Calculated properties

When BaY2SnSe6 (Ima2) is calculated with r2SCAN, the volume of the conventional unit cell is 2195 Å³ and the number of formula units Z is 8. We ran GFN1-xTB (tight binding) on platinum(II) sulfide (Fm$\bar{3}$m) and found that its volume of the conventional unit cell is 135.8 Å³ and its number of formula units Z is 4. We ran r2SCAN+rVV10 on PdIn$_{24}$As$_7$Se$_{48}$ (P1) and found that its cell volume V is 2174 Å³ and its number of formula units Z is 1. We ran r2SCAN on CuAlO2 (Pna21) and found that its unit cell volume (16 atoms) is 175.8 Å³. When Sr2ZnSbN (P21/m) is calculated with r2SCAN+rVV10, the unit-cell volume is 246.2 Å³ and the number of atoms in the cell is 10. We ran PET-OMAD-S (machine-learned potential) on Ti$_3$VCN (Imm2) and found that its unit-cell volume (Z = 2) is 145.8 Å³. We ran PBEsol on LaWO$_4$ (I4$_1$/a) and found that its volume of the unit cell is 334.6 Å³ and its number of atoms in the cell is 24. We ran LDA on LaPt$_2$Au$_3$ (Imm2) and found that its cell volume V (12 atoms) is 220.9 Å³. When ZnCdGa4O8 (F-43m) is calculated with PET-OMat-S (machine-learned potential), the unit cell volume is 640.3 Å³ and the number of formula units Z is 4. We ran r2SCAN on Au$_6$Ga$_2$Ge (C2/m) and found that its cell volume (18 atoms) is 328.5 Å³ and its volume per atom is 18.25 Å³. When Y$_2$LuScO$_6$ (P$\bar{6}$m2) is calculated with LDA, the cell volume is 134.1 Å³ and the number of atoms in the cell is 10. When HgInAsTe (R3m) is calculated with PBE, the unit-cell volume (hexagonal axes, 12 atoms) is 396.1 Å³ and the volume per atom is 33.01 Å³. When cubic perovskite RbPaO$_3$ is calculated with r2SCAN+rVV10, the volume of the conventional unit cell (5 atoms) is 83.40 Å³. We ran PBE on rock-salt barium oxide (Fm$\bar{3}$m) and found that its cell volume V is 173.1 Å³, its number of atoms in the cell is 8 and its volume per atom is 21.64 Å³. We ran PBEsol on Li2Cu (I4/mmm) and found that its cell volume (6 atoms) is 84.75 Å³ and its volume per atom is 14.12 Å³. We ran PBEsol on LiAuH$_2$S$_2$ (Pm) and found that its unit cell volume is 92.66 Å³ and its number of atoms in the cell is 6. When 2H-WSe2 (P63/mmc) is calculated with GFN1-xTB (tight binding), the unit cell volume (Z = 2) is 113.1 Å³. We ran PBEsol on ordered CdTe$_{0.75}$Se$_{0.25}$ (P$\bar{4}$3m) and found that its conventional cell volume is 261.2 Å³, its number of atoms in the cell is 8 and its volume per atom is 32.66 Å³. We ran PBEsol on Hg4Be3Se2Te5 (R3m) and found that its unit cell volume (hexagonal axes) is 1149 Å³, its number of formula units Z is 3 and its volume per atom is 27.36 Å³. We ran r2SCAN+U on KMgVF6 (Imma) and found that its unit cell volume is 540.7 Å³ and its number of atoms in the cell is 36. We ran r2SCAN on Co$_2$Pd$_6$Ni (Fmmm) and found that its cell volume (36 atoms) is 495.4 Å³ and its volume per atom is 13.76 Å³. We ran PBEsol on ScNi$_6$C$_2$Te$_2$ (Pm) and found that its cell volume (Z = 1) is 157.2 Å³ and its volume per atom is 14.29 Å³. When Ti$_2$PdAg (P4/mmm) is calculated with HSE06, the unit cell volume is 64.25 Å³ and the number of atoms in the cell is 4. When La$_6$BiPSe$_4$ (C2/m) is calculated with PBEsol, the cell volume V (24 atoms) is 683.2 Å³.